First-principles data

Formula & Space group & Method & Remark & Magnetic moment [μB per formula unit] \\
\hline
Hf2ZrN4 & Pnma & r2SCAN & - & 0.00 \\
Cu(OH)Br & P4_12_12, No. 92 & r2SCAN+rVV10 & - & 0.00 \\
Tb-Fe-Al compound TbFeAl & Amm2, No. 38 & r2SCAN & 4f moments left out & 0.00 \\
CaNiP2O7 & P21/c & r2SCAN+U & the magnetic order is undecided & 1.00 \\